With r2SCAN+rVV10, we obtain for Al–Hf–Si–O glass (17 at.% Al, 12.7 at.% Hf, 6.5 at.% Si and 63.8 at.% O) (remark: a learned potential made the glass) a high-frequency dielectric constant ε∞ of 3.23 and an ε(0) of 11.8.
With r2SCAN+rVV10, we obtain for Nb–Ti–Ba–Si–O glass (18.6 at.% Nb, 5.7 at.% Ti, 4.1 at.% Ba, 3.2 at.% Si and 68.4 at.% O) (remark: a learned potential made the glass) a high-frequency dielectric constant ε∞ of 4.18 and an ε(0) of 23.6.
With r2SCAN+rVV10, we obtain for Si–B–Ca–O–N glass (33 at.% Si, 5.5 at.% B, 3.8 at.% Ca, 16.7 at.% O and 40.9 at.% N) (remark: a learned potential made the glass) a high-frequency dielectric constant ε∞ of 3.54 and an ε(0) of 8.16.
Calculations on amorphous In56Al24Zn20 oxide with r2SCAN+rVV10 (remark: a learned potential made the glass) yield a high-frequency dielectric constant ε∞ of 4.00 and an ε(0) of 14.4.
Calculations on Al–Te–O glass (28.6 at.% Al, 9.5 at.% Te and 61.9 at.% O) with r2SCAN+rVV10 (remark: a learned potential made the glass) yield a high-frequency dielectric constant ε∞ of 3.31 and an ε(0) of 10.9.
Calculations on Al–Hf–Si–O glass (16.6 at.% Al, 11.6 at.% Hf, 7.9 at.% Si and 63.9 at.% O) with r2SCAN+rVV10 (remark: a learned potential made the glass) yield a high-frequency dielectric constant ε∞ of 3.18 and an ε(0) of 11.2.
With r2SCAN+rVV10, we obtain for amorphous Hf60Al16Zr16Ba8 oxide (remark: a learned potential made the glass) a high-frequency dielectric constant ε∞ of 4.02 and an ε(0) of 18.1.
Calculations on GeSbSe glass (atomic ratio Ge:Sb:Se = 17:35:48) with r2SCAN+rVV10 (remark: a learned potential made the glass) yield a high-frequency dielectric constant ε∞ of 12.7 and an ε(0) of 27.3.
With r2SCAN+rVV10, we obtain for amorphous Bi39Ta33Hf28 oxide (remark: a learned potential made the glass) a high-frequency dielectric constant ε∞ of 4.78 and an ε(0) of 27.1.
Calculations on amorphous Nb45Ta33Hf22 oxide with r2SCAN+rVV10 (remark: a learned potential made the glass) yield a high-frequency dielectric constant ε∞ of 4.23 and an ε(0) of 20.2.
With r2SCAN+rVV10, we obtain for amorphous Hf31Zr29La21Nb19 oxide (remark: a learned potential made the glass) a high-frequency dielectric constant ε∞ of 4.47 and an ε(0) of 23.5.
With r2SCAN+rVV10, we obtain for amorphous Si39Hf36Al25 oxide (remark: a learned potential made the glass) a high-frequency dielectric constant ε∞ of 3.02 and an ε(0) of 8.53.
Calculations on InGeSe glass (atomic ratio In:Ge:Se = 11:19:70) with r2SCAN+rVV10 (remark: a learned potential made the glass) yield a high-frequency dielectric constant ε∞ of 6.98 and an ε(0) of 11.3.
With r2SCAN+rVV10, we obtain for Si–B–O glass (21.4 at.% Si, 14.3 at.% B and 64.3 at.% O) (remark: a learned potential made the glass) a high-frequency dielectric constant ε∞ of 2.14 and an ε(0) of 3.62.
Calculations on amorphous InGaO3 with r2SCAN+rVV10 (remark: a learned potential made the glass) yield a high-frequency dielectric constant ε∞ of 4.03 and an ε(0) of 14.9.
With r2SCAN+rVV10, we obtain for amorphous Sn50Si30W20 oxide (remark: a learned potential made the glass) a high-frequency dielectric constant ε∞ of 3.34 and an ε(0) of 9.70.